- Al3NAs2 (I-4m2): PET-OMat-S (machine-learned potential) conventional cell volume 218.0 Å³, number of atoms in the cell 12, volume per atom 18.17 Å³
- MoNbGe2Si2 (Pm): DFT (PBE) unit cell volume 188.9 Å³, number of formula units Z 2, volume per atom 15.74 Å³
- PtS2Cl6 (P-1): r2SCAN+rVV10 volume of the unit cell 222.0 Å³, number of atoms in the cell 9
- Mn2HgCdTe4 (P3m1): r2SCAN meta-GGA (remark: not the ground state) cell volume (8 atoms) 270.4 Å³
- ZnCdSiO4 (Imma): MACE-MPA-0 (machine-learned potential) volume of the conventional unit cell 321.3 Å³, number of formula units Z 4
- AcOCl (P4/nmm): r2SCAN+rVV10 volume of the conventional unit cell (Z = 2) 127.4 Å³
- IrW2Ti (P4_2/mmc): DFT (PBEsol) volume of the unit cell (8 atoms) 121.9 Å³
- PdCu4 (C2/m): r2SCAN meta-GGA cell volume V 122.0 Å³, number of atoms in the cell 10
- Cd2HgSSe2 (Cm): DFT-LDA unit cell volume 319.4 Å³, number of formula units Z 2, volume per atom 26.62 Å³
- Sr2Ca7Mg2 (C2/m): r2SCAN meta-GGA unit cell volume 913.0 Å³, number of formula units Z 2, volume per atom 41.50 Å³
- C12H14N2O8S2 (P21/c): r2SCAN+rVV10 volume of the conventional unit cell (Z = 2) 718.2 Å³, volume per atom 9.450 Å³
- CaIrCuZn (R3m): PBEsol+U volume of the conventional unit cell (hexagonal axes, 12 atoms) 229.6 Å³, volume per atom 19.13 Å³
- Rb3AuI4 (Cmmm): DFT (PBEsol) conventional cell volume 755.4 Å³, number of formula units Z 2
- AlGaYN3 (Cm): DFT (PBEsol) unit-cell volume (Z = 4) 305.4 Å³
- VTiC2 (R-3m): WC conventional cell volume (hexagonal axes) 112.4 Å³, number of formula units Z 3
- SiGe3O8 (P3m1): SevenNet-0 (machine-learned potential) volume of the unit cell 241.7 Å³, number of atoms in the cell 12